Computed values

formula, space group, method, result
TaCo6Si6, No. 191, DFT-r2SCAN, cell volume (13 atoms) 149.3 Å³
Pb3HgZn3S7, No. 160, PET-OMat-S (machine-learned potential), "conventional cell volume (hexagonal axes, Z = 3) 1135 Å³"
Fr2RbBiH3F3, No. 42, HSE12, cell volume V (40 atoms) 984.1 Å³
ZrTaCoSi2, I-4m2, mBEEF, conventional cell volume 155.8 Å³; number of formula units Z 2
La2YAl, No. 123, DFT-r2SCAN, cell volume V 119.2 Å³; number of formula units Z 1
Mn2CoAl2B2, No. 65, DFT-r2SCAN, cell volume V (14 atoms) 141.8 Å³
Ba3Se2Te, No. 164, DFT-PBEsol, unit-cell volume 224.2 Å³; number of atoms in the cell 6
Ta2Si3C4Ge, No. 119, DFT-HSE06, cell volume 271.8 Å³; number of formula units Z 2
Sr2ZrGeO6, No. 225, DFT-PBE, volume of the unit cell (40 atoms) 512.8 Å³
CdSnO2, No. 99, PET-OMat-S (machine-learned potential), unit cell volume 73.75 Å³; number of atoms in the cell 4; volume per atom 18.44 Å³
BaRu2O6, No. 162, DFT-r2SCAN, volume of the unit cell (Z = 1) 134.4 Å³; volume per atom 14.93 Å³
Ga2AlB2N5, No. 44, rVV10, cell volume 182.2 Å³; number of formula units Z 2
Co4HfZrSi4, No. 12, DFT-PBE, unit cell volume 268.8 Å³; number of atoms in the cell 20
HfZr3Ni6, No. 8, r²SCAN+rVV10, unit cell volume 298.9 Å³; number of formula units Z 2
YInOSe2, No. 129, optB88-vdW, cell volume V 217.5 Å³; number of atoms in the cell 10
Ga3AlPSb3, Cm, DFT-PBE, conventional cell volume 440.4 Å³; number of formula units Z 2; volume per atom 27.52 Å³
cubic double perovskite cesium silver indium bromide, -, DFT-PBEsol, unit-cell volume (Z = 4) 1300 Å³
Sn2Si2Ge, No. 160, DFT-HSE06, volume of the conventional unit cell (hexagonal axes) 786.6 Å³; number of formula units Z 6
Zr3PtNiAgAl3, No. 190, DFT-PBEsol, volume of the conventional unit cell 307.4 Å³; number of atoms in the cell 18; volume per atom 17.08 Å³
NbMoS2Se2, P3m1, GFN1-xTB (tight binding), unit cell volume (Z = 1) 107.5 Å³
Na2TiWO6, No. 123, DFT-PBEsol, unit cell volume (10 atoms) 115.5 Å³
HfSn2S2Se4, No. 8, r²SCAN+D3(BJ), volume of the unit cell 451.9 Å³; number of atoms in the cell 18
NaCa2Pd3As3, No. 187, DFT-r2SCAN, volume of the unit cell 188.5 Å³; number of formula units Z 1
TiNb4N10, No. 123, DFT-r2SCAN, cell volume (15 atoms) 177.0 Å³
SnGe3Si6, No. 44, PET-MAD-S 1.6 (machine-learned potential), volume of the conventional unit cell 443.5 Å³; number of formula units Z 2
Tl2TiBr6, No. 128, r²SCAN+rVV10, cell volume (18 atoms) 535.0 Å³
Ti3GaN, Cmcm, MACE-MPA-0 (machine-learned potential), unit cell volume (20 atoms) 276.2 Å³
NiCo3Sn6Te6, No. 148, DFT-r2SCAN, cell volume V (hexagonal axes) 2318 Å³; number of formula units Z 6
RbLaYPt6, P-3m1, DFT-r2SCAN, volume of the unit cell (Z = 2) 358.4 Å³
Sn3Se3S, No. 11, DFT-r2SCAN, unit-cell volume (Z = 2) 381.1 Å³
NbW2Se6, Cm, GFN1-xTB (tight binding), conventional cell volume (Z = 2) 326.2 Å³
V3AlN, No. 63, DFT-PBEsol, cell volume V (Z = 4) 235.1 Å³